DFT results

| Compound | Symmetry | Method | Result |
|---|---|---|---|
| CaMo<sub>4</sub>Au<sub>2</sub> | Amm2, orthorhombic | r²SCAN | cell volume V (28 atoms) 514.9 Å³ |
| barium metaniobate (BaNb<sub>2</sub>O<sub>6</sub>) | Pbam, orthorhombic | r²SCAN | cell volume V (18 atoms) 250.0 Å³ |
| Ti<sub>3</sub>Nb<sub>2</sub>In<sub>3</sub> | Immm, orthorhombic | r²SCAN | cell volume V 303.7 Å³; number of formula units Z 2 |
| NbPd<sub>2</sub> | C2/m, monoclinic | PBEsol | cell volume V 91.53 Å³; number of atoms in the cell 6 |
| Re<sub>4</sub>TcC<sub>3</sub> | P3m1, trigonal | r²SCAN | cell volume V 88.64 Å³; number of atoms in the cell 8 |
| BaLa3Sc2Mg2Ge4H3 | P4/nmm | r²SCAN | cell volume V (Z = 2) 639.3 Å³ |
| α-cristobalite silica | P4<sub>1</sub>2<sub>1</sub>2, tetragonal | PBEsol | cell volume V 179.2 Å³; number of atoms in the cell 12 |
| SnHgZn2S4 | I-42m | MACE-MPA-0 (machine-learned potential) | cell volume V (Z = 2) 401.5 Å³; volume per atom 25.09 Å³ |
| Ca<sub>2</sub>PbCl<sub>6</sub> | P-31c, trigonal | r2SCAN+D3(BJ) | cell volume V 515.1 Å³; number of atoms in the cell 18 |
| fluorite-type cobalt disilicide | Fm-3m, cubic | SCAN | cell volume V 148.9 Å³; number of formula units Z 4 |
| Ti<sub>4</sub>Si<sub>3</sub>O | Cmmm, orthorhombic | PBEsol | cell volume V (16 atoms) 230.3 Å³; volume per atom 14.39 Å³ |
| Zr<sub>2</sub>Sn | I4/mcm, tetragonal | AM05 | cell volume V 267.1 Å³; number of atoms in the cell 12 |
| In<sub>2</sub>Ga<sub>3</sub>AlP<sub>6</sub> | Cm, monoclinic | PBEsol | cell volume V (24 atoms) 523.5 Å³ |
| Nb<sub>2</sub>V<sub>10</sub>Au<sub>3</sub>Hg | Pmmm, orthorhombic | r²SCAN | cell volume V 248.6 Å³; number of atoms in the cell 16; volume per atom 15.54 Å³ |
| LaNF | C2/m | r²SCAN | cell volume V (12 atoms) 182.9 Å³ |
| NbAsO<sub>4</sub> | Pnna, orthorhombic | HSE06 | cell volume V 322.1 Å³; number of formula units Z 4 |
| AlGa<sub>3</sub>Sb<sub>4</sub> | P-43m, cubic | MACE-MPA-0+D3(BJ) (machine-learned potential) | cell volume V 230.0 Å³; number of atoms in the cell 8 |
| γ-gallium selenide | R3m, rhombohedral | PET-OMat-S+D3(BJ) (machine-learned potential) | cell volume V (hexagonal axes) 293.7 Å³; number of formula units Z 6 |
| CaCuF<sub>4</sub> | P2<sub>1</sub>/c, monoclinic | HSE06 | cell volume V (Z = 2) 167.9 Å³ |
| half-Heusler ThRhSb | - | r²SCAN | cell volume V 301.2 Å³; number of atoms in the cell 12 |
| Mg<sub>2</sub>Zr<sub>2</sub>Ti | I4/mmm, tetragonal | r²SCAN | cell volume V (10 atoms) 217.5 Å³ |
| CoAlB | I-4m2, tetragonal | r²SCAN | cell volume V 230.4 Å³; number of atoms in the cell 24; volume per atom 9.600 Å³ |
| ZrCoZn | Cmcm | HSE06 | cell volume V 182.1 Å³; number of atoms in the cell 12; volume per atom 15.18 Å³ |
| Sr<sub>2</sub>ZrTiO<sub>6</sub> | P4mm, tetragonal | SCAN | cell volume V (10 atoms) 131.6 Å³ |